First-principles data

crystal; symmetry; method; result
α-magnesium hydride; -; r2SCAN; "unit cell volume 60.26 Å³; number of formula units Z 2"
Pd6AgAu3In2; Cm; HISS; "unit cell volume (24 atoms) 395.4 Å³; volume per atom 16.48 Å³"